Simulation summary

- Ba₃Y₄O₉(10-17) (R3): DFT (r2SCAN) specific surface energy 1.1 J/m2
- Ba2ScAlS5 (Cmc21): r²SCAN+rVV10 electron effective mass me* along the a direction 0.36 m_e, electron effective mass me* along the c direction 0.65 m_e, electron effective mass along b 1.7 m_e